zinc indium tin antimonide (ZnIn₂SnSb₄) in I4̄2m, (112) face; r²SCAN+rVV10 (remark: may be polar); surface energy per unit area: 0.70 J m-2
Ba2Ca2Sb2S in I4/mmm, electrons; HSE06 + spin-orbit coupling; Seebeck coefficient α for a doping density of 1e+18/cm³ at 900 K: -478 μV/K; Seebeck coefficient α for a doping density of 1e+19/cm³ at 900 K: -311 μV/K; Seebeck coefficient α for a doping density of 1e+20/cm³ at 900 K: -140 μV/K